First-principles data

C1 Cs3 O8 V1 [Cm] / DFT-r2SCAN / cell volume V (26 atoms) 493.5 Å³
Au5 In1 Mn1 [P4/mmm] / DFT-PBEsol / cell volume 129.2 Å³ / number of atoms in the cell 7
K1 S3 Ta1 [R3m] / DFT-PBEsol / volume of the unit cell (hexagonal axes) 338.2 Å³ / number of formula units Z 3
Fe2 Pt2 V1 [C2/m] / DFT-PBEsol (remark: doubtful) / cell volume (10 atoms) 131.4 Å³
Ga4 Pt1 W1 [F222] / DFT-r2SCAN / unit cell volume (Z = 4) 361.7 Å³
Tl2PdBr4 [P4/mmm] / r2SCAN+rVV10 / unit cell volume 233.0 Å³ / number of formula units Z 1 / volume per atom 33.28 Å³
Pd3 S2 Sn2 [R-3m] / DFT-r2SCAN / unit cell volume (hexagonal axes) 408.6 Å³ / number of atoms in the cell 21
As3 Ga4 Sb1 [P-43m] / PET-OMat-S (machine-learned potential) / cell volume V 202.8 Å³ / number of formula units Z 1
Bi1 Br6 Cs1 Pb1 [P312] / PET-MAD-S 1.6 (machine-learned potential) / unit cell volume (9 atoms) 404.6 Å³
CdIr2Sn2 [P-3m1] / SCAN / cell volume 94.80 Å³ / number of formula units Z 1
Mo1 Rh1 [Cmmm] / HSEsol / volume of the unit cell 55.84 Å³ / number of formula units Z 2
WGeSi [Amm2] / AM05 / unit cell volume (Z = 8) 336.9 Å³